compound  symmetry  system  method  remark  result
YAgF4  Cmmm, no. 65  -  r2SCAN  -  volume 17.2 Å³ per atom
WC-type ZrTe  -  ε_[11-20] = -1.5%, uniaxial  WC  -  lowest optical phonon at the zone centre (negative if imaginary) 202.0 cm⁻¹
Fr2TlScBr6  Fm-3m, no. 225  -  r²SCAN+rVV10  -  nearest neighbours (Sc–Br) 2.64 Å; nearest neighbours (Tl–Br) 3.12 Å; nearest neighbours (Fr–Br) 4.07 Å
LaAg2InF8  P2/m, no. 10  -  r2SCAN  -  elastic constant (C11) 90.0 GPa; elastic constant (C12) 61.8 GPa; elastic constant (C13) 50.9 GPa; elastic constant (C22) 150 GPa; elastic constant (C23) 53.3 GPa; elastic constant (C33) 113 GPa
Ba2DyBiO6  Fm-3m, no. 225  -  r2SCAN  -  electrons per atom (filled shells, Bi 6p) 1.1; band centre from the valence band top (filled shells, Bi 6p) -3.59 eV; electrons per atom (filled shells, O 2p) 5.1; band centre from the valence band top (filled shells, O 2p) -1.42 eV
RhSnTe  P21/c, no. 14  electron carriers  HSE06 with spin–orbit coupling  -  Seebeck coefficient at 900 K (doping 1e+18 per cm³) 1 μV/K; Seebeck coefficient at 900 K (doping 1e+19 per cm³) -286 μV/K; Seebeck coefficient at 900 K (doping 1e+20 per cm³) -311 μV/K; Seebeck coefficient at 900 K (doping 1e+21 per cm³) -137 μV/K
NiBe3  P21/m, no. 11  -  r2SCAN  -  formation energy -0.29 eV per atom
HfO2–largely disordered Ni3Hf interface, with 4.5 interfacial O atoms per nm²  -  -  r2SCAN  a learned potential made the glass  work function of the parted electrode 4.447 eV
Ba8IrPt2Ag  P2/m, no. 10  -  r2SCAN  -  field gradient Vzz (Ag) 4.61 ×10²¹ V/m²; field gradient's asymmetry (Ag) 0.48
TlCdSbCl6  P312, no. 149  -  HSEsol  -  computed band gap 3.73 eV
Li2ScTiO4  Imm2  -  r²SCAN+U  -  net magnetic moment 0.00 μB per atom
La2Pd2AsP  P-6m2  -  r2SCAN  -  electrons per atom (filled shells, As 4s) 1.5; band centre from the Fermi level (filled shells, As 4s) -11.56 eV; electrons per atom (filled shells, As 4p) 3.8; band centre from the Fermi level (filled shells, As 4p) -3.40 eV; electrons per atom (filled shells, P 3p) 3.8; band centre from the Fermi level (filled shells, P 3p) -3.46 eV
ZrSn2 (111) surface  Fddd, no. 70  -  r2SCAN  -  surface energy 1.08 J/m²
La2Ni4CuB4  C2/m, no. 12  -  r2SCAN  -  field gradient Vzz (La) -7.02 ×10²¹ V/m²; field gradient's asymmetry (La) 0.28; quadrupole coupling size (La) 35.0 MHz; highest NQR line (La) 7.43 MHz; field gradient Vzz (Ni) -2.81 ×10²¹ V/m²; field gradient's asymmetry (Ni) 0.09
C16H12CuN4O4  C2/c, no. 15  -  r²SCAN+rVV10  -  net magnetic moment 0.03 μB per atom
ordered Ta0.5Nb0.5HfSe3Te  P3m1, no. 156  -  HSE06  -  density of states within about 0.4 eV of the Fermi level 0.334 states/eV per atom
CdBe4Te5  I-4, no. 82  temperature: 900, bands: hse06, carriers: electrons, doping: 19  AMSET without the carriers' screening of phonons (r²SCAN's bands fitted to HSE06's, with spin-orbit coupling)  -  mobility of electrons at 900 K by AMSET 28 cm²/(V s); mobility of electrons at 900 K by AMSET along the second-best axis 26 cm²/(V s); share of polar phonons in the pure crystal's scattering of electrons at 900 K 88 %; rate at which polar phonons scatter electrons in the pure crystal at 900 K 106.1 per ps; mobility with 10¹⁹ electrons per cm³ at 900 K by AMSET 22 cm²/(V s); conductivity with 10¹⁹ electrons per cm³ at 900 K by AMSET 36 S/cm
Ti5In2  C2/m, no. 12  -  r2SCAN  -  elastic constant (C11) 178 GPa; elastic constant (C12) 80.7 GPa; elastic constant (C13) 59.2 GPa; elastic constant (C22) 122 GPa; elastic constant (C23) 98.4 GPa; elastic constant (C33) 151 GPa
Sr2Pd4InSi3  P-4m2, no. 115  -  r2SCAN  -  reflectance (450 nm) 56 %; reflectance (550 nm) 68 %; reflectance (633 nm) 68 %; reflectance (650 nm) 67 %
Zr2NiIr3Si4  P-4m2  -  r2SCAN  -  field gradient Vzz (Zr) 6.57 ×10²¹ V/m²; field gradient's asymmetry (Zr) 0.07; quadrupole coupling size (Zr) 28.0 MHz; highest NQR line (Zr) 8.38 MHz; field gradient Vzz (Ni) -2.38 ×10²¹ V/m²; field gradient's asymmetry (Ni) 0.00
TaCo2Ni  R-3m  -  r2SCAN  -  site moments (Co) 0.70 μB; site moments (Ni) 0.04 μB
BSe  R-3m  at 2 GPa  PBEsol+D3  -  hole mass (harmonic mean over directions) 0.493 m_e
Zn5Te4S  Imm2  interstitial H  DD-RSH-CAM  -  transition level above valence band (+1/-1) 1.27 eV; transition level below conduction band (+1/-1) 1.09 eV
Sc3Au2In  P4/mmm  -  r2SCAN  -  states at the Fermi level per eV per atom of its element (Sc 3d) 1.00; states at the Fermi level per eV per atom of its element (Au 5d) 0.098; states at the Fermi level per eV per atom of its element (In 5s) 0.023; states at the Fermi level per eV per atom of its element (In 5p) 0.22